1. Ca2Au3Si in R-3m, no. 166: MACE-MPA-0 (machine-learned potential) conventional cell volume (hexagonal axes) 369.8 Å³, number of formula units Z 3
2. CuAuS in Cmcm, no. 63: DFT-r2SCAN cell volume V (Z = 4) 247.1 Å³
3. Zn4SSe3 in Pmn2_1, no. 31: DFT-PBEsol unit cell volume 345.3 Å³, number of formula units Z 2, volume per atom 21.58 Å³
4. CaMg2Bi2 in P-3m1: DFT-r2SCAN volume of the conventional unit cell 151.5 Å³, number of atoms in the cell 5
5. LiSr4B3N6 in Im-3m, no. 229: DFT-r2SCAN volume of the conventional unit cell 412.7 Å³, number of formula units Z 2
6. AuCuSnBi in P3m1, no. 156: DFT-r2SCAN unit cell volume 88.80 Å³, number of atoms in the cell 4
7. IrCo4 in I4/m, no. 87: DFT-r2SCAN unit cell volume (Z = 2) 117.9 Å³
8. Ru2SiGe in P3m1: DFT-r2SCAN volume of the conventional unit cell (12 atoms) 156.4 Å³, volume per atom 13.03 Å³
9. Y2NiGa7 in P4mm, no. 99: DFT-r2SCAN cell volume 181.4 Å³, number of atoms in the cell 10
10. scacchite (MnCl2) in R-3m, no. 166: DFT-PBE unit-cell volume (hexagonal axes) 237.9 Å³, number of formula units Z 3, volume per atom 26.43 Å³
11. Sr2CdMoO6 in I4/m: SevenNet-0 (machine-learned potential) unit cell volume (20 atoms) 282.8 Å³, volume per atom 14.14 Å³
12. RbNiWCl6 in Pmc2_1, no. 26: r2SCAN+U+rVV10 cell volume V (18 atoms) 496.4 Å³
13. orthorhombic YNiO3: DFT-r2SCAN cell volume V (Z = 4) 210.0 Å³, volume per atom 10.50 Å³
14. KLiZnS2 in I-4m2, no. 119: PET-MAD-S 1.6 (machine-learned potential) cell volume (10 atoms) 205.5 Å³, volume per atom 20.55 Å³
15. Ru2Rh2Co3 in R3m: DFT-PBEsol volume of the conventional unit cell (hexagonal axes, 21 atoms) 260.0 Å³
16. Hf2N2ClBr in Pmm2: PBE+D3(BJ) cell volume (6 atoms) 120.4 Å³, volume per atom 20.06 Å³
17. Y3AlN4 in R3m, no. 160: DFT-r2SCAN volume of the unit cell (hexagonal axes, Z = 3) 391.5 Å³
18. Mg4Au8Al3Si in Pm-3m, no. 221: DFT-r2SCAN cell volume V (Z = 1) 266.9 Å³, volume per atom 16.68 Å³
19. half-Heusler LuPtSb: DFT-r2SCAN cell volume V 273.8 Å³, number of formula units Z 4
20. SrMgAl4 in P6/mmm, no. 191: DFT-PBEsol cell volume (6 atoms) 131.5 Å³
21. LaFeCoSi2 in I-4m2, no. 119: DFT-r2SCAN cell volume V 164.0 Å³, number of atoms in the cell 10
22. CdZnSeTe in Pmm2, no. 25: Stillinger-Weber (force field) volume of the unit cell 112.0 Å³, number of formula units Z 1
23. Sc2GaSn3 in I41/amd: DFT-r2SCAN conventional cell volume 529.9 Å³, number of atoms in the cell 24, volume per atom 22.08 Å³
24. Sc5N4 in R-3m: vdW-DF3-opt2 volume of the unit cell (hexagonal axes) 345.1 Å³, number of formula units Z 3